Simulation summary

## AuAlO₂ [R3̄m, No. 166]
vdW-DF-cx results
crystallographic density Dx: 9.52 g cm⁻³
energy relative to competing phases: 22 meV atom⁻¹